Calculated properties

Task: estimate the r²SCAN result for half-Heusler TiPtGe [F-43m].
Answer: longitudinal piezoelectric e constant maximised over direction 0.00 C m⁻², largest longitudinal piezoelectric modulus d 0.0 pC/N, highest piezoelectric d constant for shear deformation 0.0 pC/N, magnitude of the hydrostatic piezoelectric coefficient dh 0.0 pC/N, longitudinal piezoelectric g constant maximised over direction 0.0 mV m/N and maximum thickness-mode electromechanical coupling coefficient k_t² 0.0 %

Task: estimate the r²SCAN result for cubic CdZn₃Se₄ [P4̄3m].
Answer: longitudinal piezoelectric e constant maximised over direction 0.07 C m⁻², largest longitudinal piezoelectric modulus d 1.0 pC/N, highest piezoelectric d constant for shear deformation 1.7 pC/N, magnitude of the hydrostatic piezoelectric coefficient dh 0.0 pC/N, longitudinal piezoelectric g constant maximised over direction 11.2 mV m/N and maximum thickness-mode electromechanical coupling coefficient k_t² 0.0 %

Q: What does r²SCAN give for tetragonal Zn₂SnSiAs₄ [I4̄]?
A: The longitudinal piezoelectric e constant maximised over direction is 0.09 C m⁻², the largest longitudinal piezoelectric modulus d is 0.9 pC/N, the highest piezoelectric d constant for shear deformation is 2.3 pC/N, the magnitude of the hydrostatic piezoelectric coefficient dh is 0.0 pC/N, the longitudinal piezoelectric g constant maximised over direction is 6.8 mV m/N and the maximum thickness-mode electromechanical coupling coefficient k_t² is 0.0 %.

Task: estimate the r²SCAN result for cubic In₃(PO₄)₂ [I4̄3d].
Answer: longitudinal piezoelectric e constant maximised over direction 1.10 C m⁻², largest longitudinal piezoelectric modulus d 28.6 pC/N, highest piezoelectric d constant for shear deformation 49.5 pC/N, magnitude of the hydrostatic piezoelectric coefficient dh 0.0 pC/N, longitudinal piezoelectric g constant maximised over direction 111 mV m/N and maximum thickness-mode electromechanical coupling coefficient k_t² 5.1 %

Q: What does r²SCAN give for monoclinic Sr₄O(SeO₃)Se₂ [Pm]?
A: The longitudinal piezoelectric e constant maximised over direction is 0.45 C m⁻², the largest longitudinal piezoelectric modulus d is 23.5 pC/N, the highest piezoelectric d constant for shear deformation is 35.6 pC/N, the magnitude of the hydrostatic piezoelectric coefficient dh is 2.5 pC/N, the longitudinal piezoelectric g constant maximised over direction is 170 mV m/N and the maximum thickness-mode electromechanical coupling coefficient k_t² is 2.7 %.

Q: What does r²SCAN give for CaLaGa3S7 [P21]?
A: The longitudinal piezoelectric e constant maximised over direction is 0.49 C m⁻², the magnitude of the hydrostatic piezoelectric coefficient dh is 1.1 pC/N, the longitudinal piezoelectric g constant maximised over direction is 134 mV m/N, the maximum thickness-mode electromechanical coupling coefficient k_t² is 2.7 % and the largest effective transverse piezoelectric coefficient of a clamped film is 0.81 C m⁻².

Task: estimate the r²SCAN+U and HSE06 result for MnInCr2O6 [P1].
Answer: longitudinal piezoelectric e constant maximised over direction 1.04 C m⁻², largest longitudinal piezoelectric modulus d 5.5 pC/N, highest piezoelectric d constant for shear deformation 7.9 pC/N, magnitude of the hydrostatic piezoelectric coefficient dh 2.5 pC/N, longitudinal piezoelectric g constant maximised over direction 44.1 mV m/N and maximum thickness-mode electromechanical coupling coefficient k_t² 3.3 %

Task: estimate the r²SCAN+rVV10 and r²SCAN result for trigonal CaMg₂BiP [P3m1].
Answer: longitudinal piezoelectric e constant maximised over direction 0.16 C m⁻², largest longitudinal piezoelectric modulus d 2.2 pC/N, highest piezoelectric d constant for shear deformation 4.0 pC/N, magnitude of the hydrostatic piezoelectric coefficient dh 0.7 pC/N, longitudinal piezoelectric g constant maximised over direction 16.2 mV m/N and maximum thickness-mode electromechanical coupling coefficient k_t² 0.2 %

Q: What does PBEsol+U give for monoclinic Eu₂GeSe₄ [P2₁]?
A: The longitudinal piezoelectric e constant maximised over direction is 0.62 C m⁻², the largest longitudinal piezoelectric modulus d is 13.6 pC/N, the highest piezoelectric d constant for shear deformation is 13.1 pC/N, the magnitude of the hydrostatic piezoelectric coefficient dh is 9.4 pC/N, the longitudinal piezoelectric g constant maximised over direction is 105 mV m/N and the maximum thickness-mode electromechanical coupling coefficient k_t² is 5.7 %.